{"compound": "CO₂", "space_group": "Pnma", "method": "PET-OMAD-S+D3(BJ) (machine-learned potential)", "volume of the unit cell [Å³]": 181.9, "number of atoms in the cell": 12}